According to r²SCAN, the (10-14) face of RbBaNiIrO6 (R-3m) has a specific surface energy of 0.70 J/m^2.
According to r2SCAN+U, the (001) face of double perovskite bismuth nickel manganese oxide (P2_1/c) (terminated by BiO over O) has a specific surface energy of 1.16 J/m^2.
According to r²SCAN, the (001) face of ordered CoAs0.5P1.5 (P2_1) (spin-restricted) (remark: may be polar) has a specific surface energy of 1.37 J/m^2.
According to r²SCAN, the (031) surface of PbZrO3 (Amm2) has a specific surface energy of 1.09 J/m^2.
At the r²SCAN level, the (111) surface of L12 TiAl3 (Pm-3m) shows a specific surface energy of 1.07 J/m^2.
According to PBEsol, the (110) face of CaCuBi (F-43m) (film 9.3 angstroms in thickness) has a specific surface energy of 0.82 J/m^2.
At the r²SCAN level, the (11-20) face of NiAl5 (P-3m1) (film 7.0 angstroms in thickness) shows a specific surface energy of 1.25 J/m^2.
According to PBEsol, the (10-12) face of Cr3CoBe3B2 (P-62m) has a specific surface energy of 3.43 J/m^2.
At the r²SCAN level, the (210) face of Cd2Ge2As3N (C2) shows a specific surface energy of 0.64 J/m^2.
According to r²SCAN, the (112) face of V5O6 (P-1) has a specific surface energy of 1.31 J/m^2.
According to r2SCAN+rVV10, the (100) surface of Sc2GeSe (I41/amd) has a specific surface energy of 0.89 J/m^2.
According to r²SCAN, the (10-11) face of LaPtP (P-6m2) has a specific surface energy of 1.03 J/m^2.
At the r2SCAN+rVV10 level, the (01-15) face of silver antimony ditelluride (AgSbTe2) (R-3m) (remark: perhaps lowered by a distortion) shows a specific surface energy of 0.41 J/m^2.
At the r2SCAN+rVV10 level, the (116) surface of Sn2Sb (I41/amd) shows a specific surface energy of 0.57 J/m^2.
At the r²SCAN level, the (010) face of Ru4Al13 (C2/m) (terminated by 2 Ru over half a plane of Al, 2 Al, 8 Al and Ru8Al17) shows a specific surface energy of 1.51 J/m^2.
According to r²SCAN, the (010) surface of DyTaO4 (C2/c) has a specific surface energy of 0.83 J/m^2.
According to r²SCAN, the (100) surface of BaSi2O2N2 (Pbcn) (ending in half a plane of Ba over O) has a specific surface energy of 0.73 J/m^2.
At the r2SCAN+D3(BJ)-ATM level, the (0001) face of Ag5Al2 (R-3m) (film 15.8 angstroms in thickness) (remark: doubtful: it includes the strain energy of another functional's geometry) shows a specific surface energy of 1.14 J/m^2.
At the r²SCAN level, the (310) face of Pb3WN4 (I-43m) (remark: perhaps lowered by a distortion) shows a specific surface energy of 0.40 J/m^2.
At the r2SCAN+rVV10 level, the (131) face of MgTi2O4 (Cmcm) shows a specific surface energy of 1.66 J/m^2.
According to PBEsol, the (210) face of TiNbRu4Ga2 (P4/mmm) has a specific surface energy of 2.81 J/m^2.
According to r2SCAN+rVV10, the (110) surface of Rb4NaVWO4F8 (Pmm2) has a specific surface energy of 0.35 J/m^2.
At the r²SCAN level, the (310) face of ScMg2Ag (F-43m) (remark: perhaps lowered by a distortion) shows a specific surface energy of 1.12 J/m^2.
At the r²SCAN level, the (100) face of SrFeRhAs2 (I-4m2) (film 6.0 angstroms in thickness) shows a specific surface energy of 0.93 J/m^2.
At the r²SCAN level, the (001) surface of Sr2ZrTaO6 (C2/m) (ending in half a plane of Zr over O) shows a specific surface energy of 1.43 J/m^2.
According to r2SCAN+U, the (100) surface of Zn2Ni3O8 (C2/m) (ending in Zn over 4 O) has a specific surface energy of 0.65 J/m^2.
At the PBEsol level, the (101) face of ordered Hf0.8Zr0.2Co (P4/mmm) (film 9.2 angstroms in thickness) shows a specific surface energy of 2.46 J/m^2.
At the sX-LDA level, the (10-10) face of thorium nitride fluoride (ThNF) (R-3m) (film 3.4 angstroms in thickness) (remark: doubtful: it includes the strain energy of another functional's geometry) shows a specific surface energy of 1.47 J/m^2.
At the r²SCAN level, the (001) face of D022 TaPd3 (terminated by half a plane of Pd over TaPd) shows a specific surface energy of 2.14 J/m^2.
According to r²SCAN, the (100) surface of BaMgAuGa2 (Imm2) (6.7 Å film) has a specific surface energy of 0.86 J/m^2.
At the r²SCAN level, the (010) face of Mg4La2PtAg (Amm2) (film 4.4 angstroms in thickness) shows a specific surface energy of 0.93 J/m^2.
According to r²SCAN, the (111) face of Er2RuIr (Fm-3m) has a specific surface energy of 1.95 J/m^2.